{"formula": "TaPd2Cu2", "sg": "C2/m", "xc": "r²SCAN", "E_f [eV per atom]": -0.2}
{"formula": "HfCo5", "sg": "F-43m", "xc": "r²SCAN", "E_f [eV per atom]": -0.1}
{"formula": "PtRh2Cd", "sg": "Cmmm", "xc": "MS-PBEl", "remark": "doubtful: it includes the strain energy of another functional's geometry", "E_f [eV per atom]": 0.0}
{"formula": "chalcopyrite-type CuPN2", "xc": "RPA@r2SCAN", "E_f [eV per atom]": -0.2}
{"formula": "InAl3P2As2", "sg": "Pmm2", "xc": "PET-OMat-S (machine-learned potential)", "E_f [eV per atom]": -0.5}
{"formula": "SrPd4Ag8", "sg": "I4/mmm", "xc": "r²SCAN", "E_f [eV per atom]": -0.2}
{"formula": "In2SeBr3Cl", "sg": "Fmm2", "xc": "r²SCAN", "E_f [eV per atom]": -0.6}
{"formula": "Sc2Sb", "sg": "P4/nmm", "xc": "BEEF-vdW", "E_f [eV per atom]": -0.7}